DFT results

HSE06 hybrid DFT predicts that manganese tin fluoride (MnSnF6) [Fm-3m, no. 225] has a maximum magnitude of the atomic-sphere moment μ(Mn) of 4.28 μB.
HSE06 hybrid DFT gives silver ruthenium oxide (AgRuO4) [I-4, no. 82] a maximum magnitude of the atomic-sphere moment μ(Ru) of 0.38 μB.